Calculated properties

r2SCAN predicts that CuHfVO5 in P-1 has a volume of the conventional unit cell (64 atoms) of 675.2 Å³.
MACE-MPA-0 (machine-learned potential) predicts that LaScTa2O8 in Cm has a volume of the conventional unit cell of 333.4 Å³ and a number of formula units Z of 2.
r2SCAN predicts that Ag5Hg4P8Cl5 in C2/m has a volume of the conventional unit cell (44 atoms) of 977.7 Å³.
RPBE gives CSi4 in R-3m a volume of the conventional unit cell (hexagonal axes) of 498.2 Å³, a number of formula units Z of 6 and a volume per atom of 16.61 Å³.
r2SCAN gives CaLaPt2 in Fm-3m a volume of the conventional unit cell (Z = 4) of 363.0 Å³.
PBEsol gives In4GaAlNP5 in Cm a volume of the conventional unit cell (24 atoms) of 524.9 Å³.
r2SCAN predicts that KBaTi2O6 in Pmm2 has a volume of the conventional unit cell (10 atoms) of 126.4 Å³.
PET-OMat-S (machine-learned potential) predicts that Fe5Mn4Pt in P4/mmm has a volume of the conventional unit cell (10 atoms) of 117.4 Å³.
PBEsol predicts that Ti4C5 in I4/m has a volume of the conventional unit cell of 195.9 Å³ and a number of formula units Z of 2.
r2SCAN gives gamma-TiAl in P4/mmm a volume of the conventional unit cell of 32.11 Å³ and a number of atoms in the cell of 2.
r2SCAN gives CdAsP in I212121 a volume of the conventional unit cell (12 atoms) of 285.8 Å³.
r2SCAN gives α-AlF3 in R-3c a volume of the conventional unit cell (hexagonal axes) of 258.0 Å³ and a number of formula units Z of 6.
r2SCAN+rVV10 predicts that P2O5 in C2 has a volume of the conventional unit cell of 167.3 Å³ and a number of formula units Z of 2.
SevenNet-l3i5 (machine-learned potential) predicts that CoAgBr2 in R3m has a volume of the conventional unit cell (hexagonal axes) of 315.8 Å³, a number of atoms in the cell of 12 and a volume per atom of 26.31 Å³.
PBEsol predicts that BaInTe2F in P4/mmm has a volume of the conventional unit cell (5 atoms) of 146.6 Å³ and a volume per atom of 29.32 Å³.
LDA predicts that NpS in Fm-3m has a volume of the conventional unit cell of 154.5 Å³ and a number of formula units Z of 4.